Computed values

Task: estimate the r2SCAN+rVV10 shifted to the HSE06 gap result for KCu2OsBr8 in P-1.
Answer: computed absorption onset relative to the band gap 0.01 eV, threshold energy for direct absorption of 10 per micrometer 0.91 eV, absorption coefficient at 589 nm from direct transitions 11 per μm and ideal PCE at 0.5 μm absorber thickness (direct transitions only) 28.5 %

Q: What does r2SCAN+U shifted to the HSE06 gap give for La3MoO7 in Cmcm?
A: The computed absorption onset relative to the band gap is 0.43 eV, the threshold energy for direct absorption of 10 per micrometer is 3.47 eV, the absorption coefficient at 589 nm from direct transitions is 0.73 per μm and the ideal PCE at 0.5 μm absorber thickness (direct transitions only) is 9.4 %.

Task: estimate the r2SCAN shifted to the HSE06 gap result for rhombohedral Ag$_{3}$AsS$_{3}$ in R3c.
Answer: computed absorption onset relative to the band gap 0.67 eV, threshold energy for direct absorption of 10 per micrometer 3.01 eV, absorption coefficient at 589 nm from direct transitions 0.00 per μm and ideal PCE at 0.5 μm absorber thickness (direct transitions only) 7.4 %

Task: estimate the r2SCAN+rVV10 shifted to the HSE06 gap result for tetragonal Ba$_{2}$Sr$_{2}$Sb$_{2}$S in I4/mmm.
Answer: computed absorption onset relative to the band gap 0.13 eV, threshold energy for direct absorption of 10 per micrometer 2.06 eV, absorption coefficient at 589 nm from direct transitions 13 per μm and ideal PCE at 0.5 μm absorber thickness (direct transitions only) 28.2 %